Calculated properties

When defect chalcopyrite Al₂HgTe₄ is calculated with PET-OMAD-S (machine-learned potential), the unit cell volume is 442.4 Å³, the number of formula units Z is 2 and the volume per atom is 31.60 Å³.
When In4N3Sb (R3m) is calculated with PET-MAD-S 1.6 (machine-learned potential), the unit cell volume (hexagonal axes) is 474.4 Å³ and the number of atoms in the cell is 24.
When ZrW₃GeSi₇ (I4mm, #107) is calculated with DFT (PBEsol), the conventional cell volume (24 atoms) is 341.2 Å³ and the volume per atom is 14.22 Å³.
When LuAsO₄ (P2₁/c, #14) is calculated with DFT (PBEsol), the volume of the conventional unit cell (24 atoms) is 258.6 Å³ and the volume per atom is 10.77 Å³.
We ran DFT (PBEsol) on AlScN₂ (I4₁/amd, #141) and found that its volume of the unit cell is 158.4 Å³, its number of formula units Z is 4 and its volume per atom is 9.901 Å³.
When HfZrTiTe5S (P1) is calculated with r2SCAN+D3(BJ), the volume of the conventional unit cell is 257.5 Å³, the number of formula units Z is 1 and the volume per atom is 28.61 Å³.
We ran r2SCAN+D3(BJ) on C₆H₆B₂F₂O₄ (P1̄, #2) and found that its conventional cell volume (Z = 1) is 180.0 Å³.
We ran optB86b-vdW on SnCaBa (Pnma, #62) and found that its volume of the conventional unit cell (12 atoms) is 442.6 Å³.
We ran r2SCAN meta-GGA on ZnBa₄ (I4/mmm, #139) and found that its volume of the conventional unit cell (10 atoms) is 525.4 Å³ and its volume per atom is 52.54 Å³.
We ran DFT (PBE) on WVO₅ (Pmm2, #25) and found that its unit cell volume is 180.9 Å³ and its number of formula units Z is 2.
When Pb8Mg2Te5SSe4 (Amm2) is calculated with r2SCAN meta-GGA, the cell volume is 1237 Å³, the number of formula units Z is 2 and the volume per atom is 30.92 Å³.
When Y6AlGaN2 (Fm-3m) is calculated with DFT-LDA, the cell volume V is 810.2 Å³ and the number of atoms in the cell is 40.
We ran DFT (PBEsol) on Ru₂NbTi (P4/mmm, #123) and found that its unit cell volume is 59.04 Å³, its number of atoms in the cell is 4 and its volume per atom is 14.76 Å³.
When C₆H₂₂CuN₄O₈ (P1̄, #2) is calculated with r2SCAN+rVV10, the volume of the unit cell (41 atoms) is 306.7 Å³ and the volume per atom is 7.480 Å³.
When Li3Sc5O8 (P-4m2) is calculated with r2SCAN meta-GGA, the volume of the unit cell is 162.2 Å³ and the number of formula units Z is 1.
When NiCoFe₂ (Fm3̄m, #225) is calculated with DFT (PBEsol), the conventional cell volume (Z = 4) is 177.8 Å³.